We ran DFT-r2SCAN on MoNiSi (space group No. 216) (remark: another spin order may be lower) and found that its net moment is 1.87 μB/formula unit.
We ran DFT-PBEsol on Cr2TaNbO8 (space group No. 44) (remark: other calculations of this phase find no net moment) and found that its total magnetic moment is 6.0 μB per formula unit.
When Y2NiSi4O12 (space group No. 12) is calculated with DFT-r2SCAN (remark: another spin order may be lower), the magnetic moment is 1.99 μB/formula unit.
When Ag2Hg2SiS5 (space group P-4) is calculated with DFT-r2SCAN, the net moment is 0.00 μB/formula unit.
We ran DFT-PBE on YCo2 (space group No. 129) and found that its total magnetic moment is 2.45 μB per formula unit.
We ran DFT-r2SCAN on Ti2CrCoPt2Al2 (space group No. 47) (remark: doubtful; another spin order may be lower) and found that its total magnetic moment is 1.02 μB per formula unit.
When Li2PdPb (space group No. 216) is calculated with DFT-PBE, the magnetic moment is 0.00 μB/formula unit.
We ran r²SCAN+rVV10 on PbFCl-type BaBrF and found that its total spin moment is 0.00 μB/formula unit.
We ran DFT-r2SCAN on Mg2MnIr5B2 (space group No. 127) and found that its net moment is 0.00 μB/formula unit.
When Cu2ZnRuO4 (space group No. 12) is calculated with DFT-r2SCAN, the net moment is 0.00 μB/formula unit.
We ran DFT-r2SCAN on Fe5Zn (space group Cmmm) and found that its total spin moment is 12.61 μB per formula unit.
We ran DFT-r2SCAN on BaFeSO6 (space group No. 149) (remark: another spin order may be lower) and found that its total magnetic moment is 2.00 μB/formula unit.
We ran r²SCAN+rVV10 on YPtAuZn (space group No. 216) and found that its net moment is 0.00 μB per formula unit.
We ran PBE0 on Ac2SiO5 (space group No. 14) and found that its total spin moment per formula unit is 0.00 μB.
When Sr2TiRuO6 (space group No. 225) is calculated with SCAN, the net moment per formula unit is 2.0 μB.
When Ca4Cd5O8(OH)F (space group No. 164) is calculated with HSE06+D3, the net moment is 0.00 μB per formula unit.